First-principles data

## Ga4P3Bi (P-43m)
SOGGA11 results
unit cell volume: 182.5 Å³
number of formula units Z: 1

## Cd3ZnS4 (P-43m)
r2SCANh results
unit cell volume: 189.7 Å³
number of formula units Z: 1

## Fr2NaLi3P2 (Pm)
DFT (r2SCAN) results
volume of the unit cell (8 atoms): 220.8 Å³

## Zn5S4Te (R3m)
DFT (r2SCAN) results
cell volume (hexagonal axes, 30 atoms): 637.5 Å³

## Mg2HfZrCu4 (P4/mmm)
DFT (r2SCAN) results
volume of the conventional unit cell: 126.5 Å³
number of formula units Z: 1

## Ta4Si3 (Fmmm)
DFT (r2SCAN) results
unit cell volume (224 atoms): 3519 Å³
volume per atom: 15.71 Å³

## BaSrNi (C2/m)
DFT (r2SCAN) results
cell volume (12 atoms): 493.2 Å³

## Ti2WMoAl12 (I4/mmm)
PET-MAD-S 1.6 (machine-learned potential) results
conventional cell volume: 483.3 Å³
number of atoms in the cell: 32